{"compound": "Y2NiPtC", "space_group": "P4/mmm", "method": "r²SCAN", "Ni–C nearest-neighbor distance [angstrom]": 1.80, "Y–C nearest-neighbor distance [angstrom]": 2.48, "Y–Pt nearest-neighbor distance [angstrom]": 3.06}
{"compound": "RuTa2W2", "space_group": "C2/m", "method": "HSE03+SOC", "atomic volume [Å³ per atom]": 16.1}